First-principles data

| crystal | space group | system | method | remark | result |
|---|---|---|---|---|---|
| SrAg4Zn | P-6m2 | +1% biaxial strain in the (0001) plane | r2SCAN | - | energy relative to the unstrained cell 1.319 meV/atom; mean in-plane stress, positive in tension 1.042 GPa |
| trirutile Ta2ZnO6(1 1 0) | - | outermost layer 2 O, subsurface O | r2SCAN | - | empty surface states below conduction bottom 0.26 eV; tensile surface stress averaged over directions 0.5 N/m |
| Zr3SeTe5 | P3m1, trigonal | - | LDA | doubtful: it includes the strain energy of another functional's geometry | formation energy -0.95 eV/atom |
| wurtzite GaN | P63mc, hexagonal | Sn_Ga-H_i associate | r2SCAN | - | binding energy (positive if they attract) (Sn_Ga(+1) + H_i(+1) → Sn_Ga–H_i(+2)) -0.48 eV; binding energy (positive if they attract) (Sn_Ga(+1) + H_i(-1) → Sn_Ga–H_i(0)) 0.97 eV |